The (11-20) face of zirconium titanium arsenide ZrTiAs2 (space group P-3m1) (5.5 Å film) was studied in r²SCAN, where its surface energy σ equals 1.49 J/m^2.

Within r²SCAN, the hafnium antimonide HfSb (space group P6_3/mmc) is found to have a formation enthalpy of -0.59 eV/atom.

Within PET-OMat-S (machine-learned potential), the barium silver silicide BaAgSi6 (space group P4/mmm) (on the lattice of BaAgGa6) is found to have a bulk modulus of 29 GPa.

Within GLLB-SC, the barium magnesium oxide BaMg2O3 (space group Immm) (at 4 GPa) is found to have a computed smallest direct gap of 6.549 eV.